Calculated properties

We ran r²SCAN on BaNi3Au2 (P6/mmm, no. 191) and found that its B0 is 101 GPa.

When In2Sn2Bi (I4/mmm, no. 139) is calculated with r2SCAN+rVV10, the shear modulus of elasticity is 7.7 GPa, the Young's modulus is 21.9 GPa, the Poisson ratio is 0.42, the density ρ is 8.16 g/cm^3, the B is 46.9 GPa and the Ranganathan–Ostoja-Starzewski anisotropy index is 4.2.